the lanthanum nickel germanide LaNi₂Ge₂ in I4/mmm was studied in r²SCAN, where its volume of the conventional unit cell (Z = 2) equals 173.0 Å³.
the strontium titanium oxide SrTiO₃ in Amm2 was studied in GGA-PBEsol, where its conventional cell volume (Z = 2) equals 118.6 Å³.